Simulation summary

Rh$_{5}$AuZn$_{6}$ [No. 71] by r2SCAN => d$_{NN}$(Rh–Zn) 2.55 Å, d$_{NN}$(Au–Zn) 2.65 Å
InCrO$_{4}$ [No. 63] by r2SCAN+U => slope of E$_{g}$ versus pressure 19.7 meV/GPa, calculated bandgap volume deformation potential α$_{V}$ -1.50 eV, calculated V(∂E$_{g}$^dir/∂V) -1.47 eV, log-log slope of magnetic moment versus volume 0.23, bulk modulus −V(∂P/∂V) 76.2 GPa
PtAl$_{2}$ on In$_{2}$AsP(001) by r2SCAN with HSE06 band edges (remark: this method failed its lab check) => n-SBH 0.09 eV, p-SBH 0.66 eV
Ag4Cu4Al8Te15S [P1] by HSEsol => calculated energy gap including spin-orbit interaction 1.86 eV, density 5.35 g cm⁻³, E$_{hull}$ (compound itself excluded from the hull) 18 meV/atom
Hf$_{4}$GaSe$_{8}$ [No. 216] by PBEsol => isotropic Poisson ratio (VRH) 0.307, longitudinal wave speed c$_{L}$ in a polycrystal 3.462 km/s, isotropic aggregate V$_{S}$ 1.827 km/s, θ$_{D}$ from elastic constants 213.0 K
KPuO(PO$_{4}$) [No. 15] by r2SCAN => E_above_hull 22 meV/atom, atomization energy per atom 5.56 eV/atom, density 5.34 g cm⁻³, DFT+SOC formation energy -2.866 eV/atom
Cu$_{2}$InAlSe$_{4}$ [No. 121] by PET-OMat-S (machine-learned potential) => frequency of the lowest Γ-point optical mode (negative values denote imaginary frequencies) 54.04 1/cm
In3AlP3Sb [R3m] by PBEsol => frequency of the lowest Γ-point optical mode (negative values denote imaginary frequencies) 31.59 1/cm